Calculated properties

According to SevenNet-0 (machine-learned potential), Hf4CN3 in Pm-3m has a volume of the conventional unit cell of 95.06 Å³ and a number of formula units Z of 1.
At the DFT (PBEsol) level, tetragonal YPd2Ge2 in I4/mmm, No. 139 shows a volume of the conventional unit cell of 178.1 Å³, a number of atoms in the cell of 10 and a volume per atom of 17.81 Å³.
According to r2SCAN meta-GGA, tetragonal La2Rh4CoNiB2 in I4/mmm, No. 139 has a volume of the conventional unit cell (Z = 2) of 296.4 Å³.
At the optB88-vdW level, GaNbO4 in P-4m2 shows a volume of the conventional unit cell (Z = 1) of 63.59 Å³.
At the DFT (PBE) level, CuAl in P-6m2 shows a volume of the conventional unit cell of 27.53 Å³ and a number of atoms in the cell of 2.
According to OFR2, orthorhombic ordered Rb0.75K0.25H in Cmmm, No. 65 has a volume of the conventional unit cell (16 atoms) of 398.6 Å³.
At the DFT (PBEsol) level, trigonal CaH12O6I2 in P321, No. 150 shows a volume of the conventional unit cell of 246.6 Å³ and a number of atoms in the cell of 21.
According to HSE06 hybrid DFT, orthorhombic Ni5Ge in Cmmm, No. 65 (remark: doubtful) has a volume of the conventional unit cell of 135.1 Å³ and a number of formula units Z of 2.
According to DFT (PBEsol), cubic Ca3MgC in Pm-3m, No. 221 has a volume of the conventional unit cell of 133.2 Å³ and a number of atoms in the cell of 5.
According to PET-MAD-S 1.6 (machine-learned potential), tetragonal ordered Li2S0.5Se0.5 in P4/mmm, No. 123 has a volume of the conventional unit cell of 99.48 Å³ and a number of atoms in the cell of 6.
According to MS2, CaCuGaAl2 in I4mm has a volume of the conventional unit cell (10 atoms) of 185.1 Å³.
According to DFT (PBEsol), Ta2NbV3N6 in P-6 has a volume of the conventional unit cell of 123.8 Å³ and a number of atoms in the cell of 12.
At the r2SCAN meta-GGA level, rhombohedral Hf7Rh6 in R-3m, No. 166 shows a volume of the conventional unit cell (hexagonal axes) of 684.3 Å³ and a number of atoms in the cell of 39.
At the PET-OMAD-S (machine-learned potential) level, GaAs shows a volume of the conventional unit cell of 181.7 Å³ and a number of atoms in the cell of 8.
At the MACE-MPA-0 (machine-learned potential) level, rhombohedral Sn2Cd2SSe3 in R3m, No. 160 shows a volume of the conventional unit cell (hexagonal axes) of 598.9 Å³, a number of atoms in the cell of 24 and a volume per atom of 24.96 Å³.
According to r²SCAN+U, rhombohedral Cs2NaPu3O12 in R-3m, No. 166 has a volume of the conventional unit cell (hexagonal axes, 54 atoms) of 982.8 Å³.
According to r²SCAN+rVV10, LiMnS2 in I41/amd has a volume of the conventional unit cell of 512.6 Å³ and a number of formula units Z of 8.
At the r2SCAN meta-GGA level, hexagonal PtCu in P63/mmc, No. 194 shows a volume of the conventional unit cell (Z = 2) of 60.30 Å³.
At the MS-PBEl level, tetragonal TiMo2Ru3 in P4/mmm, No. 123 shows a volume of the conventional unit cell (Z = 1) of 87.29 Å³.
At the DFT (PBEsol) level, tetragonal Ca3PbS4 in P4/mmm, No. 123 shows a volume of the conventional unit cell of 186.8 Å³ and a number of formula units Z of 1.
At the r2SCAN meta-GGA level, Cs3Pb2P7O21 in P-1 shows a volume of the conventional unit cell of 1085 Å³ and a number of atoms in the cell of 66.
At the PET-OMat-S (machine-learned potential) level, Mg2STe in I-42d shows a volume of the conventional unit cell of 450.9 Å³ and a number of atoms in the cell of 16.
According to PET-OMAD-S (machine-learned potential), monoclinic CuAg3Ga2Al2Te8 in C2, No. 5 has a volume of the conventional unit cell of 936.4 Å³ and a number of atoms in the cell of 32.
According to BEEF-vdW, tetragonal ordered Ti0.8Zr0.2 in I4/m, No. 87 has a volume of the conventional unit cell (10 atoms) of 184.5 Å³.
According to r²SCAN+SOC, trigonal RbIrS2 in P-3m1, No. 164 has a volume of the conventional unit cell (4 atoms) of 85.99 Å³.
At the DFT (PBEsol) level, tetragonal Mg3CoAu2 in P4/mmm, No. 123 shows a volume of the conventional unit cell of 95.39 Å³ and a number of atoms in the cell of 6.
At the DFT (PBEsol) level, trigonal Sr2CaTe3 in P-3m1, No. 164 shows a volume of the conventional unit cell of 207.0 Å³ and a number of formula units Z of 1.
According to DFT (PBE), hexagonal Ba2Ag2CSe in P-6m2, No. 187 has a volume of the conventional unit cell of 153.7 Å³ and a number of atoms in the cell of 6.
At the PET-OMAD-S (machine-learned potential) level, cubic YScCu2 in Fm-3m, No. 225 shows a volume of the conventional unit cell of 293.6 Å³, a number of atoms in the cell of 16 and a volume per atom of 18.35 Å³.
At the SevenNet-l3i5 (machine-learned potential) level, Zn4HfZr3O12 in R3 shows a volume of the conventional unit cell (hexagonal axes, 60 atoms) of 726.8 Å³.
At the r2SCAN meta-GGA level, tetragonal Sc2S in I4/mmm, No. 139 shows a volume of the conventional unit cell (12 atoms) of 210.6 Å³.
According to DFT-LDA, Cd4HgTe5 in R3m has a volume of the conventional unit cell (hexagonal axes) of 978.8 Å³ and a number of formula units Z of 3.